Simulation summary

WBrCl3 (P-1) by r2SCAN+U+rVV10 → isochoric heat capacity C_V at T = 50 K 43.0 J/(mol K), isochoric heat capacity C_V at T = 100 K 79.0 J/(mol K), isochoric heat capacity C_V at T = 200 K 107.5 J/(mol K), isochoric heat capacity C_V at T = 298 K 116.0 J/(mol K), isochoric heat capacity C_V at T = 600 K 122.5 J/(mol K), isochoric heat capacity C_V at T = 1000 K 124.0 J/(mol K)
GaTeF (Pnnm) by r2SCAN+rVV10 → isochoric heat capacity C_V at T = 50 K 27.3 J/(mol K), isochoric heat capacity C_V at T = 100 K 48.6 J/(mol K), isochoric heat capacity C_V at T = 200 K 63.0 J/(mol K), isochoric heat capacity C_V at T = 298 K 68.4 J/(mol K), isochoric heat capacity C_V at T = 600 K 72.9 J/(mol K), isochoric heat capacity C_V at T = 1000 K 74.1 J/(mol K)